compound & symmetry & case & method & result & observed \\
\hline
rhombohedral BaTiP$_2$ & No. 166 & - & HSE06 & elastic stiffness constant C$_{33}$ 157.7 GPa; elastic stiffness constant C$_{44}$ 60.20 GPa; Poisson's ratio (Hill) 0.262; longitudinal acoustic velocity (polycrystalline average) 5.401 km/s; v$_t$ (polycrystal) 3.067 km/s; Debye temperature from elastic constants 359.7 K & - \\
Mg2Cd3S5 & I-4m2 & - & r²SCAN & elastic stiffness constant C$_{33}$ 71.66 GPa; elastic stiffness constant C$_{44}$ 27.72 GPa; Poisson's ratio (Hill) 0.360; longitudinal acoustic velocity (polycrystalline average) 4.761 km/s; v$_t$ (polycrystal) 2.226 km/s; Debye temperature from elastic constants 257.7 K & - \\
tetragonal Li$_2$B$_4$O$_7$ & No. 110 & - & vdW-DF-cx & elastic stiffness constant C$_{33}$ 43.2 GPa; elastic stiffness constant C$_{44}$ 53.0 GPa; elastic stiffness constant C$_{66}$ 52.6 GPa & C33 55.4 GPa (tetragonal), C44 57.3 GPa (tetragonal), C66 46 GPa (single crystal) \\
tetragonal TiNbZn$_6$ & No. 123 & - & PBEsol & elastic stiffness constant C$_{33}$ 177.2 GPa; elastic stiffness constant C$_{44}$ 93.49 GPa; Poisson's ratio (Hill) 0.280; longitudinal acoustic velocity (polycrystalline average) 5.283 km/s; v$_t$ (polycrystal) 2.920 km/s; Debye temperature from elastic constants 397.8 K & - \\
trigonal PbBiPO$_6$ & No. 149 & in the BaBiPO$_6$ lattice & r²SCAN & elastic stiffness constant C$_{33}$ 96.46 GPa; elastic stiffness constant C$_{44}$ 20.63 GPa; Poisson's ratio (Hill) 0.330; longitudinal acoustic velocity (polycrystalline average) 4.238 km/s; v$_t$ (polycrystal) 2.133 km/s; Debye temperature from elastic constants 291.2 K & - \\
hexagonal RbBaAs & No. 189 & in the KBaAs lattice & PBEsol & elastic stiffness constant C$_{33}$ 53.57 GPa; elastic stiffness constant C$_{44}$ 12.17 GPa; Poisson's ratio (Hill) 0.342; longitudinal acoustic velocity (polycrystalline average) 3.118 km/s; v$_t$ (polycrystal) 1.528 km/s; Debye temperature from elastic constants 157.9 K & - \\
tetragonal BaRuAs & No. 129 & - & PBEsol & elastic stiffness constant C$_{33}$ 25.41 GPa; elastic stiffness constant C$_{44}$ 7.05 GPa; ħω_p (directional average) 2.372 eV; intraband plasma frequency ω$_p$ (E ∥ ab) 2.443 eV; intraband plasma frequency ω$_p$ (E ∥ c) 2.221 eV; direction-averaged ρλ 26.60 10⁻¹⁶ Ω m² & - \\
cubic Mg$_2$Pb & No. 225 & - & r2SCANh & elastic stiffness constant C$_{33}$ 83.6 GPa; elastic stiffness constant C$_{44}$ 38.3 GPa; elastic stiffness constant C$_{66}$ 38.3 GPa & C44 30.9 GPa \\
tetragonal Y$_2$ZrP$_3$ & No. 139 & - & PBEsol & elastic stiffness constant C$_{33}$ 272.4 GPa; elastic stiffness constant C$_{44}$ 51.67 GPa; Poisson's ratio (Hill) 0.229; longitudinal acoustic velocity (polycrystalline average) 6.451 km/s; v$_t$ (polycrystal) 3.826 km/s; Debye temperature from elastic constants 461.6 K & - \\
trigonal RbSrBiBr$_6$ & No. 149 & - & CAM-B3LYP & elastic stiffness constant C$_{33}$ 8.59 GPa; elastic stiffness constant C$_{44}$ 4.40 GPa; Poisson's ratio (Hill) 0.314; longitudinal acoustic velocity (polycrystalline average) 2.042 km/s; v$_t$ (polycrystal) 1.064 km/s; Debye temperature from elastic constants 100.9 K & - \\
trigonal HfRuI$_6$ & No. 162 & - & r2SCAN+rVV10 & elastic stiffness constant C$_{33}$ 50.63 GPa; elastic stiffness constant C$_{44}$ 7.45 GPa; Poisson's ratio (Hill) 0.235 & - \\
tetragonal ScPt$_2$Zn & No. 123 & - & PBEsol & elastic stiffness constant C$_{33}$ 336.4 GPa; elastic stiffness constant C$_{44}$ 64.51 GPa; Poisson's ratio (Hill) 0.364 & - \\
trigonal TiSi$_2$Se$_6$ & No. 162 & - & vdW-DF2 & elastic stiffness constant C$_{33}$ 93.10 GPa; elastic stiffness constant C$_{44}$ 29.90 GPa; Poisson's ratio (Hill) 0.295; longitudinal acoustic velocity (polycrystalline average) 4.650 km/s; v$_t$ (polycrystal) 2.506 km/s; Debye temperature from elastic constants 291.3 K & - \\
K2Cd(CN)4 & Fd-3m & - & BEEF-vdW & elastic stiffness constant C$_{33}$ 20.5 GPa; elastic stiffness constant C$_{44}$ 2.1 GPa; elastic stiffness constant C$_{66}$ 2.1 GPa & - \\
LiN3 & C2/m & - & r2SCAN+D4 & elastic stiffness constant C$_{33}$ 157 GPa; elastic stiffness constant C$_{44}$ 4.0 GPa; elastic stiffness constant C$_{66}$ 23.3 GPa & - \\
tetragonal SnSe$_3$ & No. 129 & - & HSE06 & elastic stiffness constant C$_{33}$ 18.61 GPa; elastic stiffness constant C$_{44}$ 3.23 GPa; Poisson's ratio (Hill) 0.267 & - \\